Simulation summary

orthorhombic TiSi₃O₈ [Pmmm, #47] by rigid-ion Morse (force field) -> conventional cell volume (12 atoms) 106.3 Å³
AlB2-type CrB₂ [P6/mmm, #191] by MACE-MPA-0 (machine-learned potential) -> unit-cell volume 22.56 Å³, number of formula units Z 1
tetragonal Ta₃Mo₂N₂ [I4/mmm, #139] by r2SCAN meta-GGA -> conventional cell volume 183.5 Å³, number of atoms in the cell 14
NiAu4 [I4/m] by r2SCAN meta-GGA -> unit-cell volume (10 atoms) 161.9 Å³
hexagonal Sc₅Be₃B₁₂ [P6̄m2, #187] by GGA-PBE -> cell volume V (Z = 1) 186.8 Å³
monoclinic Ag₃In₄Bi [Pm, #6] by GGA-PBE -> volume of the unit cell (8 atoms) 196.0 Å³
rhombohedral Ba₃RhCrO₆ [R3̄c, #167] by PBE+U -> unit cell volume (hexagonal axes, Z = 6) 1009 Å³
rhombohedral ordered Ge₀.₃Si₀.₇ [R3m, #160] by Tersoff (force field) -> cell volume V (hexagonal axes, 30 atoms) 623.0 Å³
rhombohedral AsSb₃Se₃Te₃ [R3m, #160] by SevenNet-0+D3(BJ) (machine-learned potential) -> cell volume (hexagonal axes, 30 atoms) 839.6 Å³
monoclinic IrMoO₆ [P2₁/c, #14] by r2SCAN meta-GGA -> cell volume V 203.4 Å³, number of atoms in the cell 16
tetragonal CaGeO₃ [I4₁/a, #88] by HSE06 hybrid DFT -> unit cell volume 1944 Å³, number of formula units Z 32
trigonal Ge₂SbInTe₅ [P3m1, #156] by DFT-LDA -> unit cell volume (Z = 1) 247.0 Å³
orthorhombic SrAu₂CuGe [Imm2, #44] by HSE06 hybrid DFT -> unit cell volume (Z = 2) 213.0 Å³
triclinic HfZrTiTe₃S₃ [P1, #1] by r2SCAN+D3(BJ) -> unit-cell volume (9 atoms) 235.9 Å³
1T-NiTe₂ by DFT-LDA -> unit cell volume (Z = 1) 65.42 Å³, volume per atom 21.81 Å³
orthorhombic Ca₃In₂Sb₄ [Pnnm, #58] by r2SCAN+rVV10 -> unit cell volume (18 atoms) 551.3 Å³, volume per atom 30.63 Å³
tetragonal BaMgAsH [P4/nmm, #129] by PET-MAD-S 1.6 (machine-learned potential) -> unit cell volume 185.2 Å³, number of formula units Z 2, volume per atom 23.16 Å³
trigonal Mg₂VI₆ [P3̄1m, #162] by HSE06+D3 -> unit cell volume 311.3 Å³, number of atoms in the cell 9
orthorhombic ordered Sn₀.₁₂₅Ge₀.₈₇₅ [Pmm2, #25] by GGA-PBEsol -> unit-cell volume (8 atoms) 193.9 Å³
monoclinic Au₂RuO₃ [Pm, #6] by r2SCAN meta-GGA -> cell volume V (Z = 12) 964.1 Å³, volume per atom 13.39 Å³
monoclinic Sn₂SiGeO₈ [C2, #5] by MACE-MPA-0 (machine-learned potential) -> conventional cell volume 436.5 Å³, number of formula units Z 2
monoclinic CrZr₂Se₄ [C2/m, #12] by r2SCAN meta-GGA -> volume of the unit cell 310.1 Å³, number of atoms in the cell 14
tetragonal TaPd₆Zn [P4/mmm, #123] by r2SCAN meta-GGA -> cell volume V (Z = 1) 119.0 Å³
YSc2Al2N5 [R-3m] by GGA-PBEsol -> cell volume V (hexagonal axes) 318.8 Å³, number of formula units Z 3